{"compound": "TaTiCo4Mo2", "space_group": "P-4m2", "method": "r²SCAN", "density of states within about 0.2 eV of the Fermi level [states/eV per atom]": 0.985}
{"compound": "TaMnPd6", "space_group": "P4/mmm", "method": "HSE", "density of states within about 0.2 eV of the Fermi level [states/eV per atom]": 0.167, "spin polarisation near the Fermi level [%]": 13.27, "largest spin moment on one atom [μB]": 4.553}
{"compound": "(001)-oriented NbRuP surface", "space_group": "Pnma", "system": "3.6 Å film", "method": "r2SCAN+D3(BJ)-ATM", "density of states within about 0.2 eV of the Fermi level [states/eV per atom]": 0.980}
{"compound": "V3PdN", "space_group": "Pm-3m", "method": "HSE12s", "density of states within about 0.2 eV of the Fermi level [states/eV per atom]": 0.656, "elastic constant C11 [GPa]": -24.75, "elastic constant C12 [GPa]": 381.3, "elastic constant C44 [GPa]": 20.39}
{"compound": "TlIrS2", "space_group": "R-3m", "method": "r²SCAN", "density of states within about 0.2 eV of the Fermi level [states/eV per atom]": 0.128}
{"compound": "VNbC2", "space_group": "I41/amd", "method": "r2SCAN+rVV10", "density of states within about 0.2 eV of the Fermi level [states/eV per atom]": 0.501}
{"compound": "C15 TaCr2", "system": "+1% uniaxial strain along [111]", "method": "rev-vdW-DF2", "density of states within about 0.2 eV of the Fermi level [states/eV per atom]": 1.034}
{"compound": "V6CN2", "space_group": "P-31m", "system": "on the lattice of Ta6CN2", "method": "HISS+SOC", "density of states within about 0.2 eV of the Fermi level [states/eV per atom]": 0.358}
{"compound": "Ti3Ga4", "space_group": "Immm", "method": "GGA-PBEsol", "density of states within about 0.2 eV of the Fermi level [states/eV per atom]": 0.516}
{"compound": "WGe2", "space_group": "Fddd", "system": "on the lattice of TiGe2", "method": "LDA", "density of states within about 0.2 eV of the Fermi level [states/eV per atom]": 0.425}
{"compound": "TiNi4Al5", "space_group": "P4/mmm", "system": "on the lattice of CoNi4Al5", "method": "LDA", "density of states within about 0.2 eV of the Fermi level [states/eV per atom]": 0.437}
{"compound": "Np2Pt2In", "space_group": "P4/mbm", "method": "r2SCAN+SOC", "density of states within about 0.2 eV of the Fermi level [states/eV per atom]": 0.940, "largest spin moment on one atom [μB]": 3.455, "largest orbital moment on one atom, in size [μB]": 1.534}
{"compound": "Ir3Te4", "space_group": "R-3m", "system": "-0.8% biaxial strain in the (11-20) plane", "method": "r²SCAN", "density of states within about 0.2 eV of the Fermi level [states/eV per atom]": 0.861, "energy relative to the unstrained cell [meV/atom]": 0.736, "mean in-plane stress, positive in tension [GPa]": -0.706}
{"compound": "Pt5SnSb", "space_group": "P4/mmm", "system": "at 3 GPa", "method": "HSE", "density of states within about 0.2 eV of the Fermi level [states/eV per atom]": 0.290}
{"compound": "Ti4AlN4", "space_group": "I4/m", "method": "LDA", "density of states within about 0.2 eV of the Fermi level [states/eV per atom]": 0.441}
{"compound": "Pd3Rh", "space_group": "Pm-3m", "method": "r2SCAN+D3(BJ)-ATM", "density of states within about 0.2 eV of the Fermi level [states/eV per atom]": 1.722, "Drude plasma energy (mean over directions) [eV]": 7.498, "resistivity times mean free path, ρλ (mean over directions) [10⁻¹⁶ Ω m²]": 4.307}
{"compound": "ZrPd2Au", "space_group": "I4/mmm", "system": "at 20 GPa", "method": "r2SCAN+SOC", "density of states within about 0.2 eV of the Fermi level [states/eV per atom]": 0.292, "mean Fermi velocity [10⁵ m/s]": 6.312}
{"compound": "Sn2Te3", "space_group": "R-3m", "method": "rev-vdW-DF2", "density of states within about 0.2 eV of the Fermi level [states/eV per atom]": 0.546}
{"compound": "Ta4AuC2Bi", "space_group": "P-6m2", "method": "MS-PBEl", "density of states within about 0.2 eV of the Fermi level [states/eV per atom]": 0.342}
{"compound": "CaZnPN", "space_group": "P4/nmm", "system": "on the lattice of CaNiPN", "method": "HSE03", "density of states within about 0.2 eV of the Fermi level [states/eV per atom]": 0.111}
{"compound": "WMn2B4", "space_group": "Immm", "system": "+4.5% biaxial strain in the (010) plane", "method": "r²SCAN", "density of states within about 0.2 eV of the Fermi level [states/eV per atom]": 0.366, "spin polarisation near the Fermi level [%]": -0.69, "largest spin moment on one atom [μB]": 2.668}
{"compound": "tetragonal CsO2", "space_group": "I4/mmm", "method": "HSE", "density of states within about 0.2 eV of the Fermi level [states/eV per atom]": 1.946, "mean Fermi velocity [10⁵ m/s]": 1.230}
{"compound": "RhIn2", "space_group": "Cmc21", "system": "-1.5% uniaxial strain along [001]", "method": "MS-B86bl", "density of states within about 0.2 eV of the Fermi level [states/eV per atom]": 0.409}
{"compound": "Na6CdSn2", "space_group": "C2/m", "system": "at 2 GPa", "method": "LDA", "density of states within about 0.2 eV of the Fermi level [states/eV per atom]": 0.169}
{"compound": "Ti2Pd", "system": "slab cut parallel to the (101) plane, about 12 Å thick, with Hf for the outermost Ti", "method": "WC", "density of states within about 0.2 eV of the Fermi level [states/eV per atom]": 0.887}
{"compound": "TlRuCrO6", "space_group": "P312", "method": "SOGGA", "remark": "doubtful", "density of states within about 0.2 eV of the Fermi level [states/eV per atom]": 0.744, "spin polarisation near the Fermi level [%]": 7.81, "largest spin moment on one atom [μB]": 1.608}
{"compound": "MgRhCu2", "space_group": "P4/mmm", "method": "LDA", "density of states within about 0.2 eV of the Fermi level [states/eV per atom]": 0.518, "mean Fermi velocity [10⁵ m/s]": 4.673}
{"compound": "Ag4Zn", "space_group": "C2/m", "method": "HSEsol", "density of states within about 0.2 eV of the Fermi level [states/eV per atom]": 0.237}
{"compound": "RhPt5Ru4", "space_group": "P4/mmm", "system": "on the lattice of RhPt5Cu4", "method": "HISS", "remark": "doubtful", "density of states within about 0.2 eV of the Fermi level [states/eV per atom]": 0.862}
{"compound": "HfNbN2", "space_group": "Pbcm", "system": "(010) surface, 10.5 Å film", "method": "r2SCAN+SOC", "density of states within about 0.2 eV of the Fermi level [states/eV per atom]": 0.329}
{"compound": "LaPd3B", "space_group": "Pm-3m", "system": "on the lattice of YbPd3B", "method": "EV93", "density of states within about 0.2 eV of the Fermi level [states/eV per atom]": 0.889}
{"compound": "TiCuAl6", "space_group": "Fm-3m", "method": "GGA-PBEsol", "density of states within about 0.2 eV of the Fermi level [states/eV per atom]": 0.396, "shear modulus (Hill average) [GPa]": 60.60, "Young's modulus (Hill average) [GPa]": 153.0, "elastic constant C11 [GPa]": 166.2, "elastic constant C12 [GPa]": 78.09, "elastic constant C44 [GPa]": 75.00}